DFT results

At the r2SCAN+U level, Fe2(PO4)3 (R-3c) shows an energy above the hull (EAH) of 184 meV atom⁻¹, a density of states at the Fermi energy of 0.17 per eV per atom, an unenhanced Sommerfeld coefficient γ of 6.8 mJ/(mol K²) and a density of 2.69 g/cm³.

At the r2SCAN meta-GGA level, Ca2 H1 N1 (Fd-3m, cubic) shows a constant-volume heat capacity at 50 K of 8.0 J/(mol K), a constant-volume heat capacity at 100 K of 29.6 J/(mol K), a constant-volume heat capacity at 200 K of 60.0 J/(mol K), a constant-volume heat capacity at 298 K of 75.6 J/(mol K), a constant-volume heat capacity at 600 K of 92.0 J/(mol K) and a constant-volume heat capacity at 1000 K of 96.8 J/(mol K).

At the PBEsol+DMFT level, TaNbN2 (P-3m1) shows a Sommerfeld coefficient γ of 2.616 mJ/(mol K²).

At the PBEsol+DMFT level, Rh5Co (P-3m1) shows a Sommerfeld coefficient γ of 37.494 mJ/(mol K²).

According to r2SCAN meta-GGA, Ca3Rh2Pd2As4 (calcium rhodium palladium arsenide) (P-3m1, trigonal) has an energy above the hull (EAH) of 36 meV atom⁻¹, an E_coh per atom of 4.29 eV/atom, a density of states at the Fermi energy of 0.51 per eV per atom, an unenhanced Sommerfeld coefficient γ of 13.3 mJ/(mol K²) and a density of 6.15 g/cm³.

According to r2SCAN meta-GGA, Sc3CuO (scandium copper oxide) (Pm-3m, cubic) has an energy above the hull (EAH) of 106 meV atom⁻¹, an E_coh per atom of 5.14 eV/atom, a density of states at the Fermi energy of 0.75 per eV per atom, an unenhanced Sommerfeld coefficient γ of 8.80 mJ/(mol K²) and a density of 4.41 g/cm³.

According to r2SCAN meta-GGA, HoReB4 (Pbam) (remark: 4f levels left out) has an energy above the hull (EAH) of 0.0 meV atom⁻¹, a density of states at the Fermi energy of 0.25 per eV per atom, an unenhanced Sommerfeld coefficient γ of 3.60 mJ/(mol K²), a density of 10.66 g/cm³ and a formation energy E_f calculated with spin–orbit coupling (SOC) of -0.654 eV/atom.

At the r2SCAN meta-GGA level, Ni2CuZn intermetallic (Cm, monoclinic) shows an energy above the hull (EAH) of 53 meV atom⁻¹, an E_coh per atom of 3.74 eV/atom, a density of states at the Fermi energy of 0.62 per eV per atom, an unenhanced Sommerfeld coefficient γ of 5.88 mJ/(mol K²) and a density of 9.11 g/cm³.

At the r2SCAN+U level, Mn15SnO24 (manganese tin oxide) (R-3, rhombohedral) shows an energy above the hull (EAH) of 10 meV atom⁻¹, a density of states at the Fermi energy of 0.10 per eV per atom, an unenhanced Sommerfeld coefficient γ of 9.2 mJ/(mol K²), a density of 5.09 g/cm³ and a formation energy E_f calculated with spin–orbit coupling (SOC) of -2.011 eV/atom.

At the r2SCAN meta-GGA level, Zr3PtAl3Ge2 (P-62m) shows an energy above the hull (EAH) of 82 meV atom⁻¹, an E_coh per atom of 5.40 eV/atom, a density of states at the Fermi energy of 0.63 per eV per atom, an unenhanced Sommerfeld coefficient γ of 13.32 mJ/(mol K²), a density of 7.29 g/cm³ and a formation energy E_f calculated with spin–orbit coupling (SOC) of -0.815 eV/atom.

According to r2SCAN meta-GGA, Mg3IrPd2Sn3 (P-62m) has an energy above the hull (EAH) of 99 meV atom⁻¹, an E_coh per atom of 3.78 eV/atom, a density of states at the Fermi energy of 0.31 per eV per atom, an unenhanced Sommerfeld coefficient γ of 6.57 mJ/(mol K²), a density of 8.35 g/cm³ and a formation energy E_f calculated with spin–orbit coupling (SOC) of -0.410 eV/atom.

According to PBEsol+DMFT, Br2 I1 Ti1 (Cmcm, orthorhombic) has a Sommerfeld coefficient γ of 18.928 mJ/(mol K²).

At the r2SCAN meta-GGA level, Sc2Rh5GeB2 (P4/mbm) shows an energy above the hull (EAH) of 0.0 meV atom⁻¹, an E_coh per atom of 6.07 eV/atom, a density of states at the Fermi energy of 0.19 per eV per atom, an unenhanced Sommerfeld coefficient γ of 4.4 mJ/(mol K²) and a density of 8.83 g/cm³.

At the r2SCAN+rVV10 level, amorphous 57TiO2–43TeO2 (mol%) (remark: a learned potential made the glass) shows a phonon entropy at 300 K of 2.41 k_B per atom and a zero-point energy of 69.2 meV atom⁻¹.

According to r2SCAN, harmonic, CrB3 (chromium boride) (R-3m, rhombohedral) (element: Cr) has an upper edge divided by lower edge of the lowest-frequency gap in the r2SCAN phonon spectrum (set to 1 without a gap) of 1, a zero-point energy (ZPE) calculated with r2SCAN of 106.8 meV atom⁻¹, a harmonic vibrational entropy at 298 K from r2SCAN of 35.6 J/(mol K), an average vibrational frequency of Cr (r2SCAN) of 310 cm⁻¹, a r²SCAN average force constant of chromium of 323 N/m and an RMS displacement of Cr along one axis at 0 K (r2SCAN) of 0.0338 angstrom.

According to r2SCAN meta-GGA, CaNiRhSi2 (I-4m2) has an energy above the hull (EAH) of 34 meV atom⁻¹, an E_coh per atom of 5.12 eV/atom, a density of states at the Fermi energy of 0.55 per eV per atom, an unenhanced Sommerfeld coefficient γ of 6.55 mJ/(mol K²) and a density of 5.40 g/cm³.